DFT results

At the r²SCAN level, V2Co3Pt3 [Pmmm, No. 47] shows a net magnetic moment of 0.79 μB per formula unit.
At the r²SCAN level, KCoMn2O6 [P63/mcm] shows a net magnetic moment of 0.00 μB per formula unit.